Calculated properties

According to r2SCAN, CGe3 (Pmmn, No. 59) has a volume of the conventional unit cell (8 atoms) of 135.9 Å³.
At the r2SCAN level, AlAuTa (I4mm, No. 107) shows a volume of the unit cell (6 atoms) of 98.76 Å³.
According to r2SCAN, La10Rh3Ru7Si10 (P-4m2, No. 115) has a unit cell volume of 645.3 Å³, a number of formula units Z of 1 and a volume per atom of 21.51 Å³.
According to SevenNet-0 (machine-learned potential), Zr4TiC2N3 (I4/mmm) has a conventional cell volume (20 atoms) of 242.0 Å³ and a volume per atom of 12.10 Å³.
According to AM05, cubic BaMoO3 has a volume of the conventional unit cell of 64.52 Å³, a number of formula units Z of 1 and a volume per atom of 12.90 Å³.
At the r2SCAN level, Ga2Li2S3Se (C2, No. 5) shows a unit-cell volume of 332.3 Å³ and a number of formula units Z of 2.
At the HISS+SOC level, YAuSi (P63mc) shows a cell volume V of 122.4 Å³, a number of atoms in the cell of 6 and a volume per atom of 20.40 Å³.
According to HSE12s, C2PbSiTi4 (P-6m2, No. 187) has a unit cell volume of 111.1 Å³ and a number of atoms in the cell of 8.
According to PBEsol, V2Os3 (I4/mmm) has a unit cell volume (Z = 2) of 135.9 Å³ and a volume per atom of 13.59 Å³.
According to r2SCAN, LaNaO6Se2 (P2_1/c, No. 14) has a cell volume (Z = 4) of 588.4 Å³.
At the r²SCAN+rVV10 level, In4SeTe2 (Pnnm, No. 58) shows a unit cell volume of 859.6 Å³, a number of atoms in the cell of 28 and a volume per atom of 30.70 Å³.
At the r²SCAN+rVV10 level, LiRbSe2Sn (C2/m, No. 12) shows a cell volume (Z = 4) of 577.6 Å³.
At the PET-OMAD-S (machine-learned potential) level, GeSi13 (R3m, No. 160) shows a cell volume V (hexagonal axes, 42 atoms) of 848.5 Å³.
At the SG4 level, Ag2F6Sn (P-31m, No. 162) shows a cell volume V (Z = 1) of 139.4 Å³.
According to r2SCAN, Cu4In9Y11 (Cmmm, No. 65) has a unit-cell volume (48 atoms) of 1161 Å³.
According to r2SCAN, AgInLi2 (F-43m, No. 216) has a cell volume V of 280.2 Å³ and a number of formula units Z of 4.
At the SOGGA11 level, HfO (hafnium(II) oxide) (P-62m, No. 189) shows a conventional cell volume (6 atoms) of 74.56 Å³.
According to WC, wurtzite aluminum monophosphide (P6_3mc, No. 186) has a cell volume of 82.91 Å³, a number of formula units Z of 2 and a volume per atom of 20.73 Å³.
At the PBE level, anti-CdI2-type Ti2O (P-3m1) shows a unit cell volume of 36.97 Å³, a number of atoms in the cell of 3 and a volume per atom of 12.32 Å³.
At the r2SCAN level, O7Ti6 (P-1, No. 2) shows a unit cell volume of 129.3 Å³ and a number of atoms in the cell of 13.
At the r²SCAN+U+rVV10 level, F6NbV (I4/mmm, No. 139) shows a conventional cell volume (16 atoms) of 260.8 Å³.
At the MACE-MPA-0+D3(BJ) (machine-learned potential) level, rhombohedral diantimony triselenide shows a volume of the unit cell (hexagonal axes) of 391.8 Å³, a number of formula units Z of 3 and a volume per atom of 26.12 Å³.
At the r2SCAN level, Mn4RuTa (F-43m, No. 216) shows a volume of the conventional unit cell of 291.4 Å³ and a number of formula units Z of 4.
According to HSE06+D3(BJ), Bi2STe2 (C2/m, No. 12) has a volume of the unit cell (Z = 2) of 294.9 Å³.